Simulation summary

Formula & Space group & Functional & Convex hull distance ΔE$_{hull}$ [meV atom⁻¹] & Energy of cohesion [eV per atom] & Density ρ [g cm⁻³] & Spin-orbit-corrected formation energy per atom [eV per atom] \\
\hline
Pb$_2$YUS$_6$ (lead yttrium uranium sulfide) & R3, rhombohedral & r²SCAN+rVV10 & 44 & 4.89 & 5.84 & -1.341 \\